{"compound": "RbCrBr3", "space_group": "C2/c", "method": "r2SCAN+rVV10", "magnetic moment per formula unit [μB]": 0.00}
{"compound": "Cs3Y3USe8", "space_group": "R-3m", "method": "r2SCAN+rVV10", "magnetic moment per formula unit [μB]": 2.00}
{"compound": "LiAgZnSnTe4", "space_group": "I-4", "method": "r2SCAN+rVV10", "magnetic moment per formula unit [μB]": 0.00}
{"compound": "AgCrHfS4", "space_group": "Imma", "method": "r²SCAN", "magnetic moment per formula unit [μB]": 0.00}